Within r2SCAN, the YSi3(110) surface (I4/mmm) (terminated by Si over Si and Y) is found to have a work function of 4.83 eV.
Within HSE06, NiAs-type NiTe (P63/mmc) is found to have an average DOS within approximately ±0.4 eV of the Fermi level of 0.468 states/eV per atom.
Within rev-vdW-DF2, V3In (P4/mmm) (remark: without LO-TO splitting) is found to have a highest phonon wavenumber at q = 0 (without LO–TO splitting) of 293 cm⁻¹.
GaP(110) covered by RuAl(100) was studied in r²SCAN+rVV10, where its shortest distance across the interface equals 2.27 Å and its interface dipole barrier equals -0.673 eV.
Within r²SCAN+rVV10, Zr3IBr7 (P3m1) is found to have a N_v at 300 K of 5e+20 cm^-3, a separation of the two highest valence bands in the VBM spin channel of 1.93 eV and an energy separation between the spin-up and spin-down valence-band maxima of 0.10 eV.
Within r²SCAN with HSE06 band edges, Cl on O's site in MgTa2O6 (Pbcn) (site 8d at 0.08 0.12 0.59) (remark: further charges may be stable) is found to have a ZPL (h⁺ capture at q = 0) of 4.23 eV, a d_FC (hole capture, initial charge state 0) of 1.14 eV, a mean phonon energy E_ph for capture of a hole by the 0 charge state of 70 meV, a Huang–Rhys factor (lower bound) for hole capture in the 0 charge state of 16.3, a classical hole capture barrier (q = 0) of 2.10 eV and an emission peak energy for radiative hole capture in charge state 0 of 3.09 eV.
ScInMnMoO6 (R3) was studied in PET-OMat-S (machine-learned potential), where its arithmetic mean of the Voigt and Reuss shear moduli equals 45.29 GPa, its Hill Young's modulus E_H equals 123.6 GPa, its single-crystal elastic constant C11 equals 242.5 GPa, its single-crystal elastic constant C12 equals 148.9 GPa, its single-crystal elastic constant C13 equals 108.6 GPa and its single-crystal elastic constant C33 equals 185.3 GPa.
Within r²SCAN+rVV10 with HSE06 band edges, La vacancy in La3CuSiSe7 (P63) (remark: further charges may be stable) is found to have a PL FWHM (300 K, electron capture, initial charge -2) of 0.29 eV.
Within r²SCAN+rVV10, the (010) surface of PbSn3Te4 (Cmmm) (ending in Sn2Te2 over PbSnTe2, from the bulk band edges) is found to have a surface electron affinity (EA) of 3.87 eV.
Within r2SCAN, LaAgO (P4/nmm) is found to have a stiffness matrix element C11 of 111 GPa, a stiffness matrix element C12 of 43.1 GPa, a stiffness matrix element C13 of 44.4 GPa, a stiffness matrix element C33 of 84.5 GPa, a stiffness matrix element C44 of 11.5 GPa and a stiffness matrix element C66 of 47.8 GPa.
Within optB88-vdW, orthorhombic Al2W3O12 is found to have a heat of formation of -2.63 eV per atom.
Within r2SCAN, Cu2Au4Ga (I4/mmm) is found to have a Cu 3d contribution to N(E_F) in states per eV per Cu atom of 0.14, an Au 5d contribution to N(E_F) in states per eV per Au atom of 0.097, a Ga 4s contribution to N(E_F) in states per eV per Ga atom of 0.078 and a Ga 4p contribution to N(E_F) in states per eV per Ga atom of 0.53.
Nb3Ru5B2 (P4/mbm) was studied in r2SCAN, where its superconducting gap Δ equals 0.18 meV, its relative variation of the superconducting energy gap Δ equals 170 %, its London magnetic penetration depth equals 89 nm, its SC coherence length (ξ) equals 340 nm, its electronic specific heat coefficient γ including electron-phonon enhancement equals 7.2 mJ/(K² mol of formula units) and its DOS at E_F summed over both spin channels equals 0.20 per eV per atom.
Within HSEsol, NiPd5Si3 (I-4m2) (under uniaxial strain of -1% in the [100] direction) is found to have an average DOS within approximately ±0.2 eV of the Fermi level of 0.337 states/eV per atom, an energy difference ΔE with respect to the unstrained lattice of 0.823 meV per atom and a uniaxial stress σ (positive in tension) of -1.760 GPa.
BaAgIn2Sn (Imm2) was studied in r2SCAN, where its electric field gradient V_zz at Ba equals 2.86 ×10²¹ V/m², its η_Q(Ba) equals 0.03, its Ba quadrupolar coupling constant C_Q (absolute value) equals 16.3 MHz, its highest nuclear quadrupole resonance frequency of barium equals 8.16 MHz, its electric field gradient V_zz at Ag equals -5.19 ×10²¹ V/m² and its η_Q(Ag) equals 0.53.
When Na2HPO3·5H2O (Pmn21) is measured, the refractive index is 1.443 (at 589 nm, 298 K). Within r²SCAN and r²SCAN+rVV10, Na2HPO3·5H2O (Pmn2_1) is found to have a n (E ∥ a) of 1.459, a refractive index for polarisation parallel to the b-axis of 1.473 and an index of refraction for c-polarized light of 1.456.
Rh2CuV (Fm-3m) was studied in r²SCAN+SOC, where its atomic volume equals 13.0 Å^3/atom.
CaIn6Sn2 (P-3m1) was studied in r2SCAN, where its calculated band gap including spin-orbit coupling equals 0.00 eV.
Within r²SCAN+U, CrSn2V3(PO4)6 (P1) is found to have an energy above the convex hull of 54 meV per atom, a crystallographic density D_x of 3.68 g/cm³ and a ΔE_f with SOC of -2.386 eV per atom.
Within HISS, Fe3B (Pnma) (+1% biaxial strain in the (010) plane) is found to have an average DOS within approximately ±0.4 eV of the Fermi level of 0.221 states/eV per atom, a spin polarization around the Fermi energy of -13.56 % and a maximum local spin moment of 3.002 Bohr magnetons.
Within r2SCAN, Lu2IrO6 (P4_2/mnm) is found to have a heat of formation of -2.43 eV per atom.
Within SevenNet-0 (machine-learned potential), TiPd2 (I4/mmm) is found to have an atomic volume of 15.6 Å^3/atom.
Within AM05, BaCuSi2P3 (P2_1/m) is found to have an atomic volume of 21.0 Å^3/atom.
La2IrAg (R3m) was studied in PBEsol, where its atomic volume equals 27.8 Å^3/atom.